Simulation summary

According to GGA-PBE, Sn₂CdCuO₆ (R3) has a unit cell volume (hexagonal axes) of 379.1 Å³ and a number of formula units Z of 3.
At the r²SCAN level, CdAg (I4/mcm) shows a unit cell volume of 617.6 Å³ and a number of atoms in the cell of 32.